rubidium potassium platinum arsenide (RbK3Pt2As2) (space group Pm) by r²SCAN+rVV10 -> energy above the convex hull 4 meV atom⁻¹, cohesive energy of the solid 3.28 eV/atom, D(EF) 0.28 per eV per atom, band value of the electronic specific heat coefficient 5.28 mJ/(mol K²), volumetric mass density 5.64 g/cm^3, DFT+SOC formation energy -0.515 eV/atom
AgCoS2O8 (space group C2/m) by r²SCAN+U -> energy above the convex hull 5 meV atom⁻¹, D(EF) 0.09 per eV per atom, band value of the electronic specific heat coefficient 2.5 mJ/(mol K²), volumetric mass density 4.05 g/cm^3